Simulation summary

## rocksalt NaF
r2SCAN-L results
lattice parameter along the a axis: 4.591 Å
expt.: a = 4.62 Å (cubic)

## hafnium ditelluride/1L-BiOBr junction
r2SCAN+rVV10 results
unrelaxed work of separation W_sep: 0.207 J/m^2
interlayer distance: 3.55 Å
WF of the contact: 4.860 eV
ΔE_vac on adding the sheet: -0.031 eV

## Na₅UO₅ (C2/m, No. 12)
r2SCAN+U results
shortest U–O bond length: 2.12 Å
shortest Na–O bond length: 2.25 Å

## FeGe₂O₄ (P4₁22, No. 91)
r2SCAN+U results
average spin moment per Fe atom including induced moments: 4 μ_B